Calculated properties

Co2 Ga1 Nb2 (P4/mbm, #127) by DFT-r2SCAN -> Co quadrupolar coupling magnitude 66.4 MHz, position of the highest-frequency peak in the cobalt NQR spectrum 14.1 MHz, electric field gradient V$_{zz}$ at Ga 5.71 ×10²¹ V/m², gallium electric field gradient (EFG) asymmetry parameter 0.00, Ga quadrupolar coupling magnitude 23.6 MHz, position of the highest-frequency peak in the gallium NQR spectrum 11.8 MHz
Al2 Ba1 Mg6 (P4/mmm, #123) by DFT-r2SCAN -> Al quadrupolar coupling magnitude 2.97 MHz, position of the highest-frequency peak in the aluminum NQR spectrum 0.891 MHz
Ba1 C2 Ni1 O6 (R-3, #148) by r2SCAN+U -> Ni quadrupolar coupling magnitude 1.66 MHz, position of the highest-frequency peak in the nickel NQR spectrum 0.834 MHz, electric field gradient V$_{zz}$ at C 2.98 ×10²¹ V/m², carbon electric field gradient (EFG) asymmetry parameter 0.00, electric field gradient V$_{zz}$ at O -12.8 ×10²¹ V/m², oxygen electric field gradient (EFG) asymmetry parameter 0.96
columbite CuNb$_{2}$O$_{6}$ by DFT-r2SCAN -> Nb quadrupolar coupling magnitude 30.5 MHz, position of the highest-frequency peak in the niobium NQR spectrum 5.05 MHz